{"formula": "Tl3AsS3", "sg": "R3m", "xc": "r²SCAN+rVV10", "3p orbital population per S atom (occupied states)": 4.5, "band center ε_3p − E_VBM of occupied S states [eV]": -2.20}
{"formula": "MgSnVF6", "sg": "P-31c", "xc": "r²SCAN+U", "5s orbital population per Sn atom (occupied states)": 1.9, "band center ε_5s − E_VBM of occupied Sn states [eV]": -5.38, "5p orbital population per Sn atom (occupied states)": 0.6, "band center ε_5p − E_VBM of occupied Sn states [eV]": -7.07, "3d orbital population per V atom (occupied states)": 3.4, "band center ε_3d − E_VBM of occupied V states [eV]": -0.77}